First-principles data

Formula & Symmetry & Case & Method & Remark & HSE06 mean relative line width of the phonon modes at 300 K from the Peierls-Boltzmann equation [%] & Relative coherence contribution to the lattice thermal conductivity at 300 K (BTE, HSE06) [%] \\
\hline
InC$_{3}$Te & #166 & temperature: 300 & Boltzmann equation in the hybrid HSE06+D3 & - & 1.00 & 1.00 \\
Zr$_{6}$Ta$_{2}$O$_{17}$ & #46 & temperature: 300 & Boltzmann equation in the hybrid HSE06 & - & 1.82 & 20.74 \\
MoAs$_{2}$Te$_{2}$ & #156 & temperature: 300 & Boltzmann equation in the hybrid HSE06+D3 & relaxed again to a c axis 12% shorter than its try's & 0.47 & 0.49 \\